Calculated properties

[r2SCAN] Li4IrOsO7 in P1: unit cell volume = 129.3 Å³, number of formula units Z = 1, volume per atom = 9.950 Å³
[PBE] Er2Ni12P7 (erbium nickel phosphide) in #174: volume of the unit cell (Z = 1) = 258.1 Å³
[LAK] Na2PbSiSe4 in #121: volume of the conventional unit cell = 498.6 Å³, number of formula units Z = 2, volume per atom = 31.16 Å³
[LDA] GaAl2Sb3 (gallium aluminum antimonide) in #21: unit cell volume = 676.5 Å³, number of formula units Z = 4